Simulation summary

Pt-Mg-In compound Pt4Mg3In5 (No. 215) by r²SCAN → density of electronic states g(E) within roughly 0.4 eV on either side of the Fermi level 0.431 states/eV per atom